half-Heusler MgCuSb
functional: PET-OMat-S (machine-learned potential)
remark: without LO-TO splitting
highest optical phonon frequency at Γ: 206 cm-1

AuAg2 (C2/m, monoclinic), (001) biaxial strain, ε = -1.5%
functional: EAM (force field)
remark: without LO-TO splitting
highest optical phonon frequency at Γ: 173 cm-1